First-principles data

Crystal	Symmetry	System	Method	Remark	Result
Pt$_{2}$CoSi$_{6}$	P-3m1	-	PET-OMat-S (machine-learned potential)	-	C$_{44}$ 22.17 GPa; Poisson's ratio (Hill) 0.399; longitudinal sound speed in the polycrystalline material 5.066 km s⁻¹; polycrystalline transverse sound velocity 2.079 km s⁻¹; θ$_{D}$^el 283.5 K
Sn$_{2}$Ge$_{5}$Pb	R3m	-	PET-MAD-S 1.6 (machine-learned potential)	-	C$_{44}$ 21.65 GPa; Poisson's ratio (Hill) 0.295; longitudinal sound speed in the polycrystalline material 3.687 km s⁻¹; polycrystalline transverse sound velocity 1.989 km s⁻¹; θ$_{D}$^el 216.6 K
HgNaKTe$_{2}$	I-4m2	-	PBEsol	-	C$_{44}$ 2.03 GPa; Poisson's ratio (Hill) 0.367
Ba2LiO2F	R-3m	-	SevenNet-0 (machine-learned potential)	-	C$_{44}$ 8.57 GPa; Poisson's ratio (Hill) 0.382; longitudinal sound speed in the polycrystalline material 3.919 km s⁻¹; polycrystalline transverse sound velocity 1.712 km s⁻¹; θ$_{D}$^el 203.0 K
Cd$_{2}$SeTe	I-42d	-	Stillinger-Weber (force field)	-	C$_{44}$ 28.49 GPa; Poisson's ratio (Hill) 0.280; longitudinal sound speed in the polycrystalline material 3.711 km s⁻¹; polycrystalline transverse sound velocity 2.053 km s⁻¹; θ$_{D}$^el 217.5 K
RuCo$_{8}$	I4/mmm	-	PBEsol	-	C$_{44}$ 166.6 GPa; maximum local spin moment 1.601 μ_B; Poisson's ratio (Hill) 0.273; longitudinal sound speed in the polycrystalline material 6.199 km s⁻¹; polycrystalline transverse sound velocity 3.463 km s⁻¹; θ$_{D}$^el 519.9 K
In$_{4}$NP$_{2}$Bi	P3m1	-	PET-MAD-S 1.6 (machine-learned potential)	-	C$_{44}$ 12.36 GPa; Poisson's ratio (Hill) 0.371; longitudinal sound speed in the polycrystalline material 3.723 km s⁻¹; polycrystalline transverse sound velocity 1.685 km s⁻¹; θ$_{D}$^el 192.3 K
VAlNaO$_{4}$	I-4	-	MACE-MPA-0 (machine-learned potential)	-	C$_{44}$ 23.98 GPa; Poisson's ratio (Hill) 0.299; longitudinal sound speed in the polycrystalline material 5.308 km s⁻¹; polycrystalline transverse sound velocity 2.842 km s⁻¹; θ$_{D}$^el 379.3 K
Sc$_{2}$SbS	R3m	-	PET-MAD-S 1.6 (machine-learned potential)	-	C$_{44}$ 43.26 GPa; Poisson's ratio (Hill) 0.259; longitudinal sound speed in the polycrystalline material 5.270 km s⁻¹; polycrystalline transverse sound velocity 3.007 km s⁻¹; θ$_{D}$^el 355.0 K
Ti2FeIr2CuGa2	P-4m2	-	MACE-MPA-0 (machine-learned potential)	-	C$_{44}$ 91.23 GPa; Poisson's ratio (Hill) 0.378; longitudinal sound speed in the polycrystalline material 4.966 km s⁻¹; polycrystalline transverse sound velocity 2.200 km s⁻¹; θ$_{D}$^el 308.7 K
L12 Pd$_{3}$Lu	-	-	r2SCAN	-	C$_{44}$ 82.02 GPa; Poisson's ratio (Hill) 0.319; longitudinal sound speed in the polycrystalline material 4.339 km s⁻¹; polycrystalline transverse sound velocity 2.239 km s⁻¹; θ$_{D}$^el 292.1 K
BiGa$_{2}$AgTe$_{2}$	I-4m2	-	SevenNet-0 (machine-learned potential)	-	C$_{44}$ 13.15 GPa; Poisson's ratio (Hill) 0.363; longitudinal sound speed in the polycrystalline material 2.883 km s⁻¹; polycrystalline transverse sound velocity 1.337 km s⁻¹; θ$_{D}$^el 140.2 K
Rh4Ni5	I4/mmm	-	PET-OMat-S (machine-learned potential)	-	C$_{44}$ 137.4 GPa; Poisson's ratio (Hill) 0.291; longitudinal sound speed in the polycrystalline material 5.645 km s⁻¹; polycrystalline transverse sound velocity 3.067 km s⁻¹; θ$_{D}$^el 440.6 K
Sn$_{2}$Os$_{3}$Nb$_{2}$	R3m	-	MACE-MPA-0 (machine-learned potential)	-	C$_{44}$ 55.20 GPa; Poisson's ratio (Hill) 0.364; longitudinal sound speed in the polycrystalline material 4.826 km s⁻¹; polycrystalline transverse sound velocity 2.233 km s⁻¹; θ$_{D}$^el 286.9 K
WZrN$_{2}$	P-6	-	PET-MAD-S 1.6 (machine-learned potential)	-	C$_{44}$ 170.4 GPa; Poisson's ratio (Hill) 0.273; longitudinal sound speed in the polycrystalline material 6.729 km s⁻¹; polycrystalline transverse sound velocity 3.760 km s⁻¹; θ$_{D}$^el 547.8 K
MoAu7	P-6m2	-	PET-OMat-S (machine-learned potential)	-	C$_{44}$ 38.20 GPa; Poisson's ratio (Hill) 0.402; longitudinal sound speed in the polycrystalline material 3.172 km s⁻¹; polycrystalline transverse sound velocity 1.284 km s⁻¹; θ$_{D}$^el 165.8 K
Zn$_{3}$CdSe$_{4}$	P-4m2	-	PET-OMat-S (machine-learned potential)	-	C$_{44}$ 32.14 GPa; Poisson's ratio (Hill) 0.304; longitudinal sound speed in the polycrystalline material 4.042 km s⁻¹; polycrystalline transverse sound velocity 2.144 km s⁻¹; θ$_{D}$^el 243.7 K
NiMoHf$_{2}$	P4/mmm	-	MACE-MPA-0 (machine-learned potential)	-	C$_{44}$ 43.61 GPa; Poisson's ratio (Hill) 0.320; longitudinal sound speed in the polycrystalline material 4.152 km s⁻¹; polycrystalline transverse sound velocity 2.136 km s⁻¹; θ$_{D}$^el 275.1 K
LaCd$_{2}$Ca	Fm-3m	-	PBEsol	-	C$_{44}$ 33.16 GPa; Poisson's ratio (Hill) 0.283; longitudinal sound speed in the polycrystalline material 3.561 km s⁻¹; polycrystalline transverse sound velocity 1.959 km s⁻¹; θ$_{D}$^el 214.5 K
Ga$_{2}$CuCaGe	I4mm	-	MACE-MPA-0 (machine-learned potential)	-	C$_{44}$ 32.16 GPa; Poisson's ratio (Hill) 0.285; longitudinal sound speed in the polycrystalline material 4.228 km s⁻¹; polycrystalline transverse sound velocity 2.317 km s⁻¹; θ$_{D}$^el 288.4 K
PtRb$_{2}$C$_{6}$N$_{6}$	P-31m	-	SevenNet-l3i5+D3(BJ) (machine-learned potential)	-	C$_{44}$ 8.69 GPa; Poisson's ratio (Hill) 0.362; longitudinal sound speed in the polycrystalline material 3.004 km s⁻¹; polycrystalline transverse sound velocity 1.397 km s⁻¹; θ$_{D}$^el 164.1 K
GaCdAsSe	R3m	-	PBEsol	-	C$_{44}$ 23.12 GPa; Poisson's ratio (Hill) 0.302; longitudinal sound speed in the polycrystalline material 4.137 km s⁻¹; polycrystalline transverse sound velocity 2.203 km s⁻¹; θ$_{D}$^el 249.9 K
V$_{2}$NbMoC$_{3}$	R3m	-	MACE-MPA-0 (machine-learned potential)	-	C$_{44}$ 89.76 GPa; Poisson's ratio (Hill) 0.331; longitudinal sound speed in the polycrystalline material 7.843 km s⁻¹; polycrystalline transverse sound velocity 3.939 km s⁻¹; θ$_{D}$^el 592.5 K
LuBaTe$_{2}$H	P4/mmm	-	PET-MAD-S 1.6 (machine-learned potential)	-	C$_{44}$ 19.98 GPa; Poisson's ratio (Hill) 0.219; longitudinal sound speed in the polycrystalline material 3.547 km s⁻¹; polycrystalline transverse sound velocity 2.127 km s⁻¹; θ$_{D}$^el 225.7 K
Bi$_{4}$Pt$_{4}$TiZrMg$_{2}$	I-4	-	SevenNet-l3i5 (machine-learned potential)	-	C$_{44}$ 21.36 GPa; Poisson's ratio (Hill) 0.398; longitudinal sound speed in the polycrystalline material 3.361 km s⁻¹; polycrystalline transverse sound velocity 1.381 km s⁻¹; θ$_{D}$^el 163.8 K
Zn$_{2}$CdMgO$_{4}$	I-4m2	-	MACE-MPA-0 (machine-learned potential)	-	C$_{44}$ 71.93 GPa; Poisson's ratio (Hill) 0.322; longitudinal sound speed in the polycrystalline material 6.051 km s⁻¹; polycrystalline transverse sound velocity 3.104 km s⁻¹; θ$_{D}$^el 464.9 K
Pd$_{4}$CoFe	P4/mmm	-	PET-OMat-S (machine-learned potential)	-	C$_{44}$ 89.97 GPa; Poisson's ratio (Hill) 0.296; longitudinal sound speed in the polycrystalline material 4.625 km s⁻¹; polycrystalline transverse sound velocity 2.489 km s⁻¹; θ$_{D}$^el 342.0 K
Pd$_{6}$YSi	P4/mmm	-	MACE-MPA-0 (machine-learned potential)	-	C$_{44}$ 66.15 GPa; Poisson's ratio (Hill) 0.356
AgPd$_{2}$Mg	P4/mmm	-	MACE-MPA-0 (machine-learned potential)	-	C$_{44}$ 70.68 GPa; Poisson's ratio (Hill) 0.329; longitudinal sound speed in the polycrystalline material 4.313 km s⁻¹; polycrystalline transverse sound velocity 2.180 km s⁻¹; θ$_{D}$^el 286.7 K
SrLaS2F	P4/nmm	-	PET-MAD-S 1.6 (machine-learned potential)	doubtful: the cell is unstable against strain in DFT	C$_{44}$ 7.87 GPa; Poisson's ratio (Hill) 0.346; longitudinal sound speed in the polycrystalline material 4.394 km s⁻¹; polycrystalline transverse sound velocity 2.132 km s⁻¹; θ$_{D}$^el 246.4 K
NaBa2AgBr6	R3	-	PBEsol	-	C$_{44}$ 5.92 GPa; highest Gamma-point phonon wavenumber of the calculated cell 162.3 cm^-1; Poisson's ratio (Hill) 0.387; longitudinal sound speed in the polycrystalline material 2.364 km s⁻¹; polycrystalline transverse sound velocity 1.017 km s⁻¹; θ$_{D}$^el 106.1 K
AlGa$_{3}$BAs$_{5}$	R3m	on the lattice of Ga3AlBP5	PET-OMat-S (machine-learned potential)	-	C$_{44}$ 22.76 GPa; Poisson's ratio (Hill) 0.365; longitudinal sound speed in the polycrystalline material 5.539 km s⁻¹; polycrystalline transverse sound velocity 2.556 km s⁻¹; θ$_{D}$^el 321.3 K